Calculated properties

[r²SCAN with HSE06 band edges] triclinic ruthenium tetraphosphide, missing P atom (VP), 2i site, fractional coordinates 0.27, 0.43, 0.45, growth regime where this defect forms most readily (remark: further charges may be stable): defect formation enthalpy with the Fermi energy at midgap = 3.05 eV